Computed values

According to r2SCAN with HSE06 band edges, O vacancy in Li2GeO3 (space group Cmc21) (site 8b at 0.15 0.18 0.4, in the growth that favours it most) (remark: further charges may be stable) has a defect formation enthalpy with the Fermi energy at midgap of 0.62 eV.